Simulation summary

r2SCAN+rVV10 run on RbBBr₃ (space group Pnnm) finished: quadrupole coupling size (B) = 2.31 MHz, highest NQR line (B) = 1.16 MHz
r2SCAN with HSE06 band edges run on BaAl₄O₇ (space group Pmn2₁), Tm_Ba defect (remark: further charges may be stable) finished: emission width at 300 K (hole capture at charge 0) = 0.63 eV
r2SCAN run on CaAgI3 (space group C2/m) finished: formation energy = -1.22 eV per atom
r2SCAN run on Sc0.75Mo0.25N (space group Fm-3m), random alloy finished: volume = 10.9 Å³ per atom
HSE06 run on Ga₀.₇₃₃As₀.₂₆₇P (space group F4̄3m), random substitutional alloy (remark: The cell didn't keep the structure that is given, since its atoms moved up to 0.9 Å from their sites and it was strained by 7%, so its values are those of a distorted form) finished: calculated band gap = 0.74 eV
r2SCAN+rVV10 run on orthorhombic PtGe₂(101) with a 3C-Ag(100) overlayer finished: work of separation = 1.97 J/m², shortest distance across = 2.70 Å
r2SCAN+U run on Rb₂NpI₄Cl₂ (space group C2/m) finished: volume = 41.0 Å³ per atom
PET-OMat-S (machine-learned potential) run on MoIr₃Co₂ (space group P6̄m2) finished: volume = 13.7 Å³ per atom